1. Ba1 Ge1 Pt1 Si2 (space group No. 107): r²SCAN electron occupation of the 5p subshell per barium atom 5.9, barycentre of the filled part of the Ba 5p band referenced to the Fermi energy -13.24 eV, electron occupation of the 5d subshell per platinum atom 9.0, barycentre of the filled part of the Pt 5d band referenced to the Fermi energy -4.14 eV, electron occupation of the 4s subshell per germanium atom 1.5, barycentre of the filled part of the Ge 4s band referenced to the Fermi energy -8.45 eV
2. Cl2 Ni7 O18 Te6 (space group No. 148): r2SCAN+U electron occupation of the 3p subshell per chlorine atom 5.6, occupied Cl 3p band centre relative to the VBM -2.93 eV, electron occupation of the 2p subshell per oxygen atom 5.1, occupied O 2p band centre relative to the VBM -3.03 eV